DFT results

With DFT (r2SCAN), we obtain for Sr2NiIrZn6 [R-3m] a N(EF) including spin-orbit coupling of 0.39 per eV per atom.

With DFT (r2SCAN), we obtain for TiPd2Au2 [No. 11] a N(EF) including spin-orbit coupling of 0.59 per eV per atom.

Calculations on PuFe2Si2 [No. 12] with DFT (r2SCAN) yield a N(EF) including spin-orbit coupling of 0.91 per eV per atom.

With r²SCAN+rVV10, we obtain for CaCuBi [No. 216] a N(EF) including spin-orbit coupling of 0.07 per eV per atom.

Calculations on Fe3Pt2 [Fdd2] with DFT (r2SCAN) yield a N(EF) including spin-orbit coupling of 0.51 per eV per atom and an E_coh (SOC) of 4.99 eV per atom.

With DFT (r2SCAN), we obtain for Sc2AuZn [No. 225] a N(EF) including spin-orbit coupling of 0.63 per eV per atom.

With DFT (r2SCAN), we obtain for Pd2Pt5Al [I4/mmm] a N(EF) including spin-orbit coupling of 0.88 per eV per atom.

Calculations on TaNi2Te2 [No. 62] with r²SCAN+rVV10 yield a N(EF) including spin-orbit coupling of 0.46 per eV per atom.

With DFT (r2SCAN), we obtain for Y17Mg11Pt8 [No. 47] a N(EF) including spin-orbit coupling of 0.70 per eV per atom and an E_coh (SOC) of 4.29 eV per atom.

With DFT (r2SCAN), we obtain for WCr2 [No. 227] a N(EF) including spin-orbit coupling of 1.27 per eV per atom and an E_coh (SOC) of 4.59 eV per atom.

With DFT (r2SCAN), we obtain for TiTaC [No. 156] a N(EF) including spin-orbit coupling of 0.68 per eV per atom and an E_coh (SOC) of 7.28 eV per atom.

Calculations on WMo5 [C2/m] with DFT (r2SCAN) yield a N(EF) including spin-orbit coupling of 0.51 per eV per atom.